- Si: DFT-PBEsol cell volume (8 atoms) 161.1 Å³
- GeLi2S2Se2Sn (Cm): SevenNet-l3i5 (machine-learned potential) volume of the unit cell 384.1 Å³, number of formula units Z 2